Computed values

[DFT-LDA] RuPt3 [P4/mmm]: cell volume (Z = 1) = 57.08 Å³
[GGA-PBEsol] BeS2Zn [Cm] (remark: doubtful: it relaxed to a cell whose proportions differ from the given one's by over 8%): unit cell volume (Z = 2) = 133.7 Å³
[r²SCAN] orthorhombic tantalum(V) nitride: unit-cell volume = 409.6 Å³, number of formula units Z = 4
[MACE-MPA-0 (machine-learned potential)] AgNbMoAl [P4mm]: cell volume V (4 atoms) = 68.22 Å³